{"formula": "Fe1 Mn1 O2", "sg": "P4/mmm, #123", "xc": "r²SCAN+U", "cell volume per atom [A^3/atom]": 10.6}